DFT results

r2SCAN with the gap of G₀W₀@r2SCAN, with independent particles run on Ba3 O9 Sc4 in R-3m, gap: G0W0 finished: largest principal refractive index in the long-wavelength limit = 2.01, effective single-oscillator energy = 9.7 eV